We ran r2SCAN on Ti4MoRu3 [P4/mmm] and found that its incompressibility is 216 GPa.
We ran r2SCAN on a (100)-oriented pyrite-type ZnSe2 surface (top layer Se, then Zn, from the bulk band edges) and found that its surface IP is 5.0 eV.
When S substituting for O in Ca6Ge2O [P21/c] (1 in 4) is calculated with HSE06, the substitution energy E_sub is 2.1 eV.
When Ba4Al4Ge3Si [#194] is calculated with r2SCAN+rVV10, the calculated energy gap is 0.0 eV.
We ran r2SCAN+rVV10 on K3Pm2TbSe6 [#12] and found that its electron effective mass along a is 0.46 mₑ, its electron effective mass along [010] is 0.46 mₑ and its effective electron mass along c* is 0.72 mₑ.
We ran r2SCAN+rVV10 on rhombohedral Sb2Te3 [#166] and found that its axial thermal expansivity (1/a)(da/dT) at room temperature is 15.1 10⁻⁶/K, its b-axis CTE at room temperature is 15.1 10⁻⁶/K and its lattice thermal expansion coefficient (1/c)(dc/dT) at room temperature is 15.4 10⁻⁶/K.
When La12Sn5Se28 [#1] is calculated with r2SCAN+rVV10, the volume per atom is 28 Å³/atom.
When Sc3InN2 [#194] is calculated with r2SCAN, the shear modulus is 93 GPa and the tensile modulus is 226 GPa.